Simulation summary

Ba7PbRu16O48 (space group P-31m) / DFT-r2SCAN / volume of the conventional unit cell: 1064 Å³ / number of atoms in the cell: 72 / volume per atom: 14.78 Å³
Au₂GeMoO₆ (space group C2, #5) / DFT-r2SCAN / volume of the unit cell: 288.4 Å³ / number of formula units Z: 2 / volume per atom: 14.42 Å³
Cu₂PtSi (space group Pnma, #62) / DFT-r2SCAN / unit-cell volume (16 atoms): 209.4 Å³ / volume per atom: 13.09 Å³
BiLiSe₄Sn₂ (space group P2/m, #10) / r²SCAN+rVV10 / cell volume V: 203.1 Å³ / number of atoms in the cell: 8
PRe₄Zr₉ (space group P6₃/mmc, #194) / DFT-r2SCAN / unit cell volume: 557.5 Å³ / number of atoms in the cell: 28 / volume per atom: 19.91 Å³
Na₂SiTe₄Zn (space group I-4, #82) / DFT-PBEsol (remark: doubtful: it relaxed to a cell whose proportions differ from the given one's by over 8%) / volume of the conventional unit cell (Z = 2): 507.6 Å³
Hg₂Li₂Te₃ (space group Imm2, #44) / r²SCAN+rVV10 / unit cell volume: 413.3 Å³ / number of atoms in the cell: 14 / volume per atom: 29.52 Å³
AcHf₁₅LaO₄₈Sr₁₅ (space group P1, #1) / r²SCAN0 / unit cell volume: 1099 Å³ / number of atoms in the cell: 80 / volume per atom: 13.74 Å³